Calculated properties

Ba<sub>2</sub>Sr<sub>2</sub>Mg<sub>4</sub>SiGe<sub>3</sub> in I4mm by HSE06 => volume of the conventional unit cell 661.0 Å³, number of formula units Z 2
Cr<sub>2</sub>InB in P6<sub>3</sub>/mmc by mBEEF => volume of the conventional unit cell (8 atoms) 105.8 Å³
FeNi<sub>3</sub> in I4/mmm by PBEsol => volume of the conventional unit cell 169.5 Å³, number of formula units Z 4
Ti<sub>3</sub>Mo<sub>2</sub>Si<sub>3</sub>C<sub>8</sub> in P3m1 by HSE06 => volume of the conventional unit cell (Z = 1) 189.7 Å³
RbBeP in P6<sub>3</sub>/mmc by LDA => volume of the conventional unit cell (Z = 2) 126.9 Å³
SrFeReN4 in P-42c by r2SCAN => volume of the conventional unit cell (14 atoms) 210.8 Å³
Tl<sub>3</sub>In<sub>3</sub>CrBr<sub>8</sub> in C2/m by r2SCAN+U+rVV10 => volume of the conventional unit cell (Z = 2) 1098 Å³
In<sub>3</sub>Al<sub>2</sub>P<sub>2</sub>As<sub>3</sub> in R3m by r2SCAN => volume of the conventional unit cell (hexagonal axes) 752.3 Å³, number of formula units Z 3, volume per atom 25.08 Å³
hcp Tc in P63/mmc by rev-vdW-DF2 => volume of the conventional unit cell 28.52 Å³, number of atoms in the cell 2
famatinite Cu<sub>3</sub>SbS<sub>4</sub> in I-42m by HSE06 => volume of the conventional unit cell 315.4 Å³, number of formula units Z 2
Ta<sub>7</sub>Mo in Pmmm by r2SCAN => volume of the conventional unit cell 141.6 Å³, number of atoms in the cell 8
Nb<sub>5</sub>V<sub>3</sub>Pd in Imm2 by MACE-MPA-0 (machine-learned potential) => volume of the conventional unit cell 292.9 Å³, number of atoms in the cell 18, volume per atom 16.27 Å³
wurtzite zinc oxide in P6<sub>3</sub>mc by PBE => volume of the conventional unit cell (Z = 2) 49.34 Å³
cubic ruthenium ditelluride by PBEsol => volume of the conventional unit cell 262.1 Å³, number of atoms in the cell 12
LiBa<sub>2</sub>RuO<sub>6</sub> in Fm-3m by r2SCAN => volume of the conventional unit cell (Z = 4) 522.5 Å³, volume per atom 13.06 Å³
TiAlSi in Fdd2 by PW91 => volume of the conventional unit cell 371.1 Å³, number of atoms in the cell 24